compound & space group & theory & result \\
\hline
Th3As5S & C2/m & r2SCAN & volume of the unit cell 856.4 Å³; number of formula units Z 4 \\
AlI3O9 & P63 & MACE-MPA-0 (machine-learned potential) & unit cell volume (Z = 2) 389.2 Å³; volume per atom 14.97 Å³ \\
BeMgH4 & Cmcm & r2SCAN & cell volume 213.1 Å³; number of atoms in the cell 24 \\
Zn2V6C & P-62m & r2SCAN & cell volume (9 atoms) 112.1 Å³ \\
MoV2O6 & P-31m & PBEsol & cell volume (9 atoms) 89.56 Å³ \\
Au & Fm-3m & r2SCAN & volume of the unit cell (4 atoms) 70.16 Å³ \\
TiHf2O6 & C2/c & r2SCAN & cell volume (36 atoms) 391.3 Å³; volume per atom 10.87 Å³ \\
Ga2Sr & P6/mmm & PBEsol & cell volume V 74.97 Å³; number of formula units Z 1; volume per atom 24.99 Å³ \\
LiHCl2 & Pnnm & r2SCAN & unit cell volume 132.5 Å³; number of formula units Z 2 \\
MnCuSrAs2 & I-4m2 & PBEsol & unit cell volume 193.6 Å³; number of formula units Z 2 \\
Pd7Sc & Fm-3m & r2SCAN & unit-cell volume 488.3 Å³; number of formula units Z 4 \\
Al5Ni & C2/m & r²SCAN+rVV10 & unit-cell volume 173.4 Å³; number of formula units Z 2 \\